Task: estimate the rVV10 result for Ga4SeTe5 (space group Cm).
Answer: cell volume V 576.3 Å³, number of formula units Z 2 and volume per atom 28.82 Å³

Q: What does DFT (r2SCAN) give for orthorhombic Ge3N8Si3 (space group #44)?
A: The unit cell volume is 254.1 Å³ and the number of formula units Z is 2.